Calculated properties

1. Bi2GaLa (No. 191): r2SCAN middle principal plasma frequency normalised by the highest 0.58, solar absorptance of a flat surface 40 %, visible light transmission (VLT) at 10 nm film thickness 29 %, quasi-static Q_LSPR (−ε1/ε2) at 633 nm 0.12, reflectivity R(λ = 633 nm) 54 %, variation of reflectance R with polarisation at 633 nm 16 points
2. Ga3PdSc3 (No. 12): r2SCAN middle principal plasma frequency normalised by the highest 0.63, solar absorptance of a flat surface 44 %, visible light transmission (VLT) at 200 nm film thickness 0.00 %, quasi-static Q_LSPR (−ε1/ε2) at 555 nm 0.19, reflectivity R(λ = 555 nm) 50 %, variation of reflectance R with polarisation at 555 nm 15 points
3. Ba5C24F8 (No. 143): r2SCAN middle principal plasma frequency normalised by the highest 1, solar absorptance of a flat surface 72 %, quasi-static Q_LSPR (−ε1/ε2) at 555 nm 0.00, reflectivity R(λ = 555 nm) 10 %, variation of reflectance R with polarisation at 555 nm 8 points
4. ScPdGe (P-62m): r2SCAN+rVV10 middle principal plasma frequency normalised by the highest 0.65, solar absorptance of a flat surface 50 %, visible light transmission (VLT) at 10 nm film thickness 30 %, quasi-static Q_LSPR (−ε1/ε2) at 633 nm 0.00, reflectivity R(λ = 633 nm) 48 %, variation of reflectance R with polarisation at 633 nm 6 points
5. K3AgAu3 (Cmcm): r2SCAN middle principal plasma frequency normalised by the highest 0.66, solar absorptance of a flat surface 52 %, quasi-static Q_LSPR (−ε1/ε2) at 1064 nm 0.78, reflectivity R(λ = 1064 nm) 56 %, variation of reflectance R with polarisation at 1064 nm 53 points
6. ZrSn2 (Fddd): r2SCAN+rVV10 middle principal plasma frequency normalised by the highest 0.97, solar absorptance of a flat surface 43 %, visible light transmission (VLT) at 10 nm film thickness 20 %, quasi-static Q_LSPR (−ε1/ε2) at 633 nm 0.00, reflectivity R(λ = 633 nm) 53 %, variation of reflectance R with polarisation at 633 nm 9 points
7. copper germanium sulfide (Cu2GeS3) (No. 44): r2SCAN (remark: only rough, in a semimetal) middle principal plasma frequency normalised by the highest 0.50